First-principles data

rev-vdW-DF2 predicts that Mo3Se3Te5W [P3m1, No. 156] (+3% biaxial strain in the (0001) plane) has a direction-averaged in-plane stress σip (positive for tension) of 4.530 GPa.
GGA-PBEsol predicts that BiPd5Zn [P4/mmm, No. 123] (+3% biaxial strain in the (001) plane) has a direction-averaged in-plane stress σip (positive for tension) of 2.461 GPa.